Calculated properties

PET-MAD (a learned potential that was trained on r2SCAN), at its own relaxed structure and not DFT's gives As2O5 (P212121) a unit cell volume (28 atoms) of 342.4 Å³. CHGNet 0.3.0+D3(BJ) (machine-learned potential) gives rhombohedral Cl3Ge (No. 148) a unit cell volume (hexagonal axes) of 691.7 Å³ and a number of formula units Z of 6. GGA-PBEsol predicts that MnP-type FeP (Pnma) has a unit cell volume of 87.71 Å³ and a number of atoms in the cell of 8. r2SCAN+rVV10 predicts that ullmannite-type BiIrS has a unit cell volume of 234.2 Å³ and a number of formula units Z of 4.